First-principles data

tetragonal Na2LiPd2 (I4/mmm); DFT (r2SCAN); total spin moment per formula unit: 0.00 μB
tetragonal BeAl2GeN4 (I-42m); DFT (r2SCAN); total spin moment per formula unit: 0.00 μB
monoclinic CrPd2Cu6 (C2/m); MS-PBEl (remark: another spin order may be lower); total spin moment per formula unit: 3.57 μB
tetragonal V4Mn5Fe (P4/mmm); DFT (r2SCAN); total spin moment per formula unit: 6.97 μB
PON (Pna21); hybrid DFT (HSE06); total spin moment per formula unit: 0.00 μB
orthorhombic Li7Be4Mo9Si14N36 (Amm2); r2SCAN+rVV10; total spin moment per formula unit: 0.00 μB
Zr8Ge8Sb2AsTe5 (Cmm2); DFT (PBEsol); total spin moment per formula unit: 0.00 μB
hexagonal Sc2MoN4 (P6_3mc); DFT (r2SCAN); total spin moment per formula unit: 0.00 μB